Pt₄Cu₃ [No. 146] by r²SCAN+rVV10 -> conventional cell volume (hexagonal axes, 21 atoms) 287.1 Å³
AlSiTe₃ [No. 162] by SCAN -> cell volume (Z = 2) 301.1 Å³
CuMgS₃ [No. 15] by r2SCAN -> cell volume V 774.0 Å³, number of formula units Z 8
Co₄Al₃Sn [No. 123] by HSE06 -> conventional cell volume 95.85 Å³, number of formula units Z 1
Cu2InGaO4 [P2/m] by LDA -> unit cell volume 95.26 Å³, number of atoms in the cell 8
KBiN₂ [No. 227] by WC -> cell volume V (Z = 8) 878.7 Å³
NaCl-type gallium arsenide by LDA -> unit cell volume (8 atoms) 146.1 Å³, volume per atom 18.26 Å³
L12 TiPd₃ by r2SCAN -> unit cell volume (4 atoms) 59.00 Å³